First-principles data

Compound, Symmetry, Functional, Result
C12H12N2S2, P-1, PET-MAD-S 1.6+D3(BJ) (machine-learned potential), cell volume V (28 atoms) 289.8 Å³
MoRu2Al6, #69, PBEsol, cell volume 511.9 Å³; number of atoms in the cell 36
V6MoRu, P4/mmm, r2SCAN, cell volume 108.0 Å³; number of formula units Z 1
CsOH, #36, "PET-OMat (a learned potential that was trained on PBE), at its own relaxed structure and not DFT's", unit cell volume 237.8 Å³; number of formula units Z 4
TmBiTe3, P21/m, r2SCAN+D4, volume of the conventional unit cell 349.9 Å³; number of formula units Z 2; volume per atom 34.99 Å³
Li3NbO4, P3121, r2SCAN, cell volume V (Z = 3) 221.5 Å³
Nb3Sn, #221, PBE, volume of the unit cell 75.87 Å³; number of formula units Z 1; volume per atom 18.97 Å³
TlSnF3, #4, r2SCAN+rVV10, unit cell volume (10 atoms) 184.2 Å³
Sc3GeB, #221, r2SCAN, conventional cell volume (5 atoms) 95.00 Å³
TiMoN2, #123, r2SCAN, cell volume V 39.33 Å³; number of formula units Z 1
ordered Ta0.5Nb0.5As0.5P0.5, #44, optB86b-vdW, unit cell volume 133.8 Å³; number of atoms in the cell 8
RbCdSbBr3Cl3, P1, PBEsol, unit cell volume 310.2 Å³; number of formula units Z 1